DFT results

compound; symmetry; theory; result
C₁₃H₁₂ClN₃O₃S; P1̄, no. 2; r²SCAN+rVV10; "effective mass of electrons at an angle of 17° to [111] 3.9 m₀; electron effective mass at 20° from the b axis 5.5 m₀; effective mass of electrons at an angle of 18° to [101̄] 26 m₀"
Rb2Yb2SbP; P4mm; r²SCAN+rVV10; "electron effective mass in the ab plane 1.4 m₀; electron mass parallel to the c-axis 0.49 m₀"
As₂CuK₂Rb₃; R3̄m, no. 166; r²SCAN+rVV10; "electron effective mass in the ab plane 0.25 m₀; electron mass parallel to the c-axis 0.22 m₀"
Cl₃NpO; P4₂/mnm, no. 136; r²SCAN+rVV10; electron mass parallel to the c-axis 2.5 m₀
K₂NdS₄Sm; P2/m, no. 10; r²SCAN+rVV10; "effective mass of electrons at an angle of 5° to the crystallographic a axis 0.52 m₀; electron mass parallel to the b-axis 0.53 m₀; me* at 5° from the ab-plane normal 0.75 m₀"
Br₈Ga₂V; C2/m, no. 12; r²SCAN+U+rVV10; "electron effective mass m* along a direction tilted 4° from the reciprocal axis a* 0.38 m₀; electron mass parallel to the b-axis 0.57 m₀; electron m* at 4° relative to the c axis 0.91 m₀"
BaCuO₆Se₂; P2₁/c, no. 14; DFT-r2SCAN; "me* at 2° from the ab-plane normal 25 m₀; electron mass parallel to the b-axis 29 m₀"
V₂O₅ (vanadium(V) oxide); C2/m, no. 12; DFT-r2SCAN; "electron mass parallel to the b-axis 1.4 m₀; electron effective mass m* along a direction tilted 8° from the reciprocal axis a* 3.5 m₀; electron m* at 8° relative to the c axis 12 m₀"
K₂Se₄SnZn; I4̄2m, no. 121; r²SCAN+rVV10; "electron effective mass in the ab plane 0.88 m₀; electron mass parallel to the c-axis 0.35 m₀"
S₄SiYb₂; P2₁/m, no. 11; DFT-r2SCAN; "electron m* at 2° relative to the c axis 0.34 m₀; electron mass parallel to the b-axis 0.63 m₀; electron effective mass m* along a direction tilted 2° from the reciprocal axis a* 0.66 m₀"
Bi₄O₇; P1̄, no. 2; DFT-r2SCAN; "electron m* at 11° relative to the c axis 0.73 m₀; electron effective mass m* along a direction tilted 33° from the reciprocal axis a* 1.4 m₀; electron effective mass at 32° from the b axis 3.0 m₀"
C₄H₁₀TeS₂Br₄; P1, no. 1; r²SCAN+rVV10; "effective mass of electrons at an angle of 6° to the crystallographic a axis 1.4 m₀; me* at 15° from the ab-plane normal 7.4 m₀; electron effective mass at 17° from the b axis 22 m₀"
As₂CaCs₃O₈; C2/m, no. 12; DFT-r2SCAN; "effective mass of electrons at an angle of 5° to [101] 1.5 m₀; electron mass parallel to the b-axis 16 m₀; effective mass of electrons at an angle of 11° to [101̄] 18 m₀"
Sr2YbTaO6; P21/c; DFT-r2SCAN; effective mass of electrons along the ab-plane normal 28 m₀
BrCl₇Fr₂; I4/mmm, no. 139; r²SCAN+rVV10; electron effective mass in the ab plane 0.63 m₀
CuLiSe₂Tl₂; Ibam, no. 72; r²SCAN+rVV10; "electron effective mass along a 0.19 m₀; electron mass parallel to the b-axis 0.29 m₀; electron mass parallel to the c-axis 0.42 m₀"
C18H4F4N4S4; P-1; r²SCAN+rVV10; "effective mass of electrons at an angle of 34° to the crystallographic a axis 2.2 m₀; effective mass of electrons at an angle of 17° to [111] 5.1 m₀"
Ca₂CrO₆W; P1̄, no. 2; r²SCAN+U; "effective mass of electrons at an angle of 20° to [11̄1̄] 0.56 m₀; effective mass of electrons at an angle of 20° to the crystallographic a axis 0.62 m₀; effective mass of electrons (26° from the normal to the a–c plane) 27 m₀"
Ca₇Cl₁₂Se; R3̄, no. 148; r²SCAN+rVV10; "electron effective mass in the ab plane 0.95 m₀; electron mass parallel to the c-axis 1.1 m₀"
K₂PdSTe; Imm2, no. 44; r²SCAN+rVV10; "electron effective mass along a 0.32 m₀; electron mass parallel to the c-axis 0.45 m₀; electron mass parallel to the b-axis 15 m₀"
CsMnHP3O10; C2; r²SCAN+U; "electron effective mass along a 0.58 m₀; electron mass parallel to the b-axis 0.59 m₀"
C₁₂H₂₂Br₂; C2/c, no. 15; r²SCAN+rVV10; "effective mass of electrons at an angle of 3° to [101] 0.27 m₀; effective mass of electrons at an angle of 22° to [101̄] 6.0 m₀; electron mass parallel to the b-axis 9.8 m₀"
F₇K₃Sr; Cm, no. 8; DFT-r2SCAN; "electron effective mass m* along a direction tilted 13° from the reciprocal axis a* 14 m₀; electron m* at 13° relative to the c axis 26 m₀"
FrS₄Tl; P1, no. 1; r²SCAN+rVV10; "effective mass of electrons at an angle of 19° to [101] 0.63 m₀; effective mass of electrons (10° from the normal to the a–c plane) 0.79 m₀; effective mass of electrons at an angle of 6° to [101̄] 1.5 m₀"